Formula  Method  Energy from the start [eV]
WS2: monolayer WS2 with 1 S and 3 H added, structure 59cb28  Ours   (PBEsol)  -2.33